compound; space group; case; functional; remark; E_g from paramagnetic DMFT optics [eV]; DMFT reflectance at 5000 nm [%]; DMFT absorption coefficient at 5000 nm [per μm]; optical spectral weight ratio SW_DMFT/SW_band (0.5 eV cutoff) [%]; flat-surface solar absorptivity calculated by DMFT [%]; daylight transmittance of a 10 nm film of the metal from dynamical mean-field theory [%]
FeDyB4; Pbam, orthorhombic; double counting: fixed, bands: r2scan, kelvin: 600, wavelength: 5000; r2SCAN+DMFT at 600 K with a fixed double counting; 4f levels left out; 0.0; 82; 23.0; 95; 53; 31